Calculated properties

- ZnAlPSe (R3m), Al on Zn's site, in the growth that favours it most: r2SCAN with HSE06 band edges (remark: further charges may be stable) E_form at the VBM (q = +1) -1.47 eV, E_form at the VBM (q = -1) 4.21 eV
- Ag3 F7 Si1 (Cm, no. 8): r2SCAN C46 -9.8 GPa